Calculations on NbV5(PO4)6 (space group P1) with r2SCAN+U yield a mean atoms-in-molecules (AIM) basin volume for Nb of 9.0 Å³, a mean atoms-in-molecules (AIM) basin volume for V of 9.5 Å³, a mean atoms-in-molecules (AIM) basin volume for P of 2.8 Å³ and a mean atoms-in-molecules (AIM) basin volume for O of 15.2 Å³.
Calculations on Ti3PdAl2C (space group Fd-3m) with DFT (r2SCAN) yield a mean atomic volume of 14.0 A^3/atom.